L12 TaCo3 in Pm-3m
functional: PBEsol+DMFT
Sommerfeld parameter γ: 11.424 mJ/(mol K²)

V5MoFe4 in P4/mmm
functional: PBEsol+DMFT
Sommerfeld parameter γ: 93.23 mJ/(mol K²)